Calculated properties

Q: What does r²SCAN give for Zn₃ScAlO₆ in No. 160?
A: The closest Al–O contact distance is 1.86 Å, the closest Zn–O contact distance is 1.95 Å and the closest Sc–O contact distance is 2.12 Å.

Task: estimate the r²SCAN result for CsNaNbF₆ in No. 163.
Answer: closest Nb–F contact distance 1.99 Å, closest Na–F contact distance 2.29 Å and closest Cs–F contact distance 3.01 Å

Q: What does r²SCAN give for Sc₅Ge₂Bi in No. 140?
A: The closest Sc–Ge contact distance is 2.73 Å and the closest Sc–Bi contact distance is 3.12 Å.

Q: What does r2SCAN+U give for NiCrV₄O₁₂ in No. 1?
A: The closest V–O contact distance is 1.64 Å, the closest Cr–O contact distance is 1.96 Å and the closest Ni–O contact distance is 1.98 Å.

Task: estimate the r2SCAN+U result for BaCr4Sb2O12 in I4/m.
Answer: closest Sb–O contact distance 1.94 Å, closest Cr–O contact distance 1.95 Å and closest Ba–O contact distance 2.76 Å

Task: estimate the r2SCAN+rVV10 result for NaRaSb in P-62m.
Answer: closest Na–Sb contact distance 3.31 Å and closest Ra–Sb contact distance 3.61 Å

Q: What does r²SCAN give for Zr₂NiZn₃ in No. 194?
A: The closest Ni–Zn contact distance is 2.55 Å and the closest Zr–Zn contact distance is 2.97 Å.

Q: What does r2SCAN+rVV10 give for CaNi4Bi12 in Im-3?
A: The closest Ni–Bi contact distance is 2.66 Å and the closest Ca–Bi contact distance is 3.54 Å.

Q: What does r²SCAN give for Pd4GeSe8 in R-3m?
A: The closest Pd–Se contact distance is 2.52 Å and the closest Ge–Se contact distance is 2.65 Å.

Q: What does r2SCAN+U give for Mg3Mn3O4(BO3)2 in P1?
A: The closest B–O contact distance is 1.37 Å, the closest Mn–O contact distance is 1.90 Å and the closest Mg–O contact distance is 2.00 Å.

Task: estimate the r2SCAN+U result for Rb₃CaV₂F₉ in No. 164.
Answer: closest V–F contact distance 2.07 Å, closest Ca–F contact distance 2.22 Å and closest Rb–F contact distance 2.98 Å

Q: What does r2SCAN+rVV10 give for KTlAl₂I₈ in No. 148?
A: The closest Al–I contact distance is 2.53 Å, the closest Tl–I contact distance is 3.49 Å and the closest K–I contact distance is 3.95 Å.